Within r2SCAN meta-GGA, ScTiZn6 in P-6m2 is found to have an enthalpy of formation of -0.26 eV/atom.

YScGa6 in P-6m2, no. 187 was studied in r2SCAN meta-GGA, where its C_abs/V of a small sphere in water (400–700 nm) equals 9.2 μm²/μm³ and its C_abs/V of a small sphere in water (700–1350 nm) equals 3.0 μm²/μm³.

Within DFT (PBEsol), monoclinic AlNbO4 (sheared by +4.5% between the [100] and [010] axes) (remark: doubtful) is found to have an electron band mass of 1.32 m_0.

BiIn4Te3 in I4/mmm, no. 139 was studied in r2SCAN+rVV10, where its ε′(633 nm) equals 4.4 and its ε″(633 nm) equals 20.

Within r2SCAN meta-GGA, TaNbRh2 in P4/mmm, no. 123 is found to have a D(EF) of 0.75 per eV per atom.

AcTeCl in Pnma, no. 62 was studied in r2SCAN+rVV10, where its Te 5p-band center vs. VBM (occupied states) equals -1.37 eV, its per-atom electron population of the occupied Cl(3p) states equals 5.3 and its Cl 3p-band center vs. VBM (occupied states) equals -4.33 eV.

Within HISS+SOC, CsRb2BiF6 in R3, no. 146 is found to have an average volume per atom of 23.6 Å³ per atom.

Dilute-limit Mn incorporation in Zr6CoGa2 in P-62m, no. 189 was studied in r2SCAN meta-GGA (remark: it replaces Ga), where its E_sol at the solubility limit equals 0.28 eV, its volume change equals 0.3 Å³ per solute atom and its impurity magnetic moment equals -3.8 μB.

KLi2As in Pmmn, no. 59 was studied in r2SCAN meta-GGA, where its ΔE(VB1–VB2) equals 0.43 eV.

Ni2VTe3 in P21/m was studied in r2SCAN+rVV10, where its D(EF) equals 0.41 per eV per atom.

Within r2SCAN + spin-orbit coupling, NbS2Br2 in P-1 is found to have an intrinsic S(900 K) along the σ_max axis of -846 uV/K, a 900 K undoped thermopower along the axis of second-highest σ of -136 uV/K and an undoped Seebeck coefficient along the third-best conducting direction at 900 K of 282 uV/K.

La3Si3Sb in C2/m, no. 12 was studied in r2SCAN meta-GGA, where its enthalpy of formation equals -0.93 eV/atom.

Within r2SCAN meta-GGA, CaCu4Al8 in I4/mmm, no. 139 is found to have a product of resistivity and electron mean free path along the least favourable axis of 20.2 ×10⁻¹⁶ Ω m².

Within r2SCAN+rVV10, TlHoTe2 in R-3m (at 300 K) is found to have a frequency below which phonons contribute 50% of κL of 29 cm-1 and a frequency below which phonons contribute 90% of κL of 103 cm-1.

Within r2SCAN meta-GGA, Co2CuGa3 in P4/mmm, no. 123 is found to have an interband imaginary permittivity ε″ at 3 eV of 14 and an interband imaginary permittivity ε″ at 5 eV of 14.

YMg2Cu4 in I4/mmm, no. 139 was studied in r2SCAN meta-GGA, where its CIE L* equals 81, its a* equals 10, its CIELAB yellow-blue coordinate b* equals 2 and its colour coordinate C* (CIELAB) equals 10.